Compound & Space group & System & Theory & Remark & Surface electron affinity (EA) [eV] \\
\hline
LiMg$_{4}$Ru$_{2}$H$_{13}$ & P6$_{3}$/mmc, No. 194 & (10$\bar{1}$1) facet, MgH termination above MgH$_{3}$, from the bulk band edges & r2SCAN & - & 2.20 \\
Hg3CdS4 & I-42m & (110) surface, ending in Hg2S2 over HgCdS2, from the bulk band edges & HSE06 & - & 5.51 \\
Ag$_{2}$NiGaF$_{7}$ weberite & - & (011) facet, F (out of 3 F) termination above F, 2 F, AgNi$_{2}$Ga, 2 F, F, 3 F and F, from the bulk band edges & HSE06 & - & 5.02 \\
Ba$_{2}$Cu$_{2}$O$_{3}$ & C2/m, No. 12 & (001) facet, O termination above Ba, from the bulk band edges & HSE06 & The ionisation energy lies outside the usual range, so it may be wrong & -1.59 \\
ferroelectric LiTaO3 & R3c & (10-10) surface, ending in O over LiTaO, from the bulk band edges & HSE06 & - & 3.38 \\
Ca$_{3}$NiMnO$_{6}$ & R$\bar{3}$c, No. 167 & (02$\bar{2}$1) facet, O termination above CaNiO (out of CaNiO$_{2}$) and O, from the bulk band edges & r²SCAN+U & - & 2.66 \\
B4PAs2Sb & R3m & (11-20) surface, 8.5 Å film & HSE06 & - & 4.46 \\
Ca$_{2}$WO$_{5}$ & C2, No. 5 & (100) facet, O termination above Ca, from the bulk band edges & HSE06 & - & 1.39 \\